* BaCaNb2O6 [P4mm, #99]: DFT (PBE) unit cell volume 136.5 Å³, number of formula units Z 1